Computed values

Compound	Symmetry	Functional	Result
CrSnTe3	P21/m	r2SCAN+rVV10	hull distance 24 meV per atom; cohesive energy 3.27 eV atom⁻¹; DOS(EF) 0.37 per eV per atom; unrenormalized Sommerfeld coefficient γ0 4.30 mJ/(mol K²); calculated density 6.33 g/cm3; formation energy with SOC -0.320 eV atom⁻¹
rhombohedral Zn9Y2Ca	R-3m, no. 166	r²SCAN	hull distance 38 meV per atom; cohesive energy 2.30 eV atom⁻¹; DOS(EF) 0.50 per eV per atom; unrenormalized Sommerfeld coefficient γ0 14.2 mJ/(mol K²); calculated density 6.20 g/cm3
monoclinic UCrTl2Se4	P2/m, no. 10	r2SCAN+rVV10	hull distance 60 meV per atom; cohesive energy 4.07 eV atom⁻¹; DOS(EF) 0.29 per eV per atom; unrenormalized Sommerfeld coefficient γ0 5.44 mJ/(mol K²); calculated density 7.90 g/cm3; formation energy with SOC -0.874 eV atom⁻¹
orthorhombic PdTi4C2	Cmcm, no. 63	r²SCAN	hull distance 52 meV per atom; cohesive energy 6.19 eV atom⁻¹; DOS(EF) 0.51 per eV per atom; unrenormalized Sommerfeld coefficient γ0 8.40 mJ/(mol K²); calculated density 5.86 g/cm3